r²SCAN run on tetragonal YZr2N3 (space group #139), (1 1 0) surface finished: adsorption energy of whole CH4 in r2SCAN = -0.13 eV